Simulation summary

| Crystal | Symmetry | Theory | Unit cell volume (24 atoms) [Å³] | Volume per atom [Å³] |
|---|---|---|---|---|
| monoclinic Ba3MgZn2Cu6 | C2/m, #12 | DFT (PBEsol) | 534.5 | 22.27 |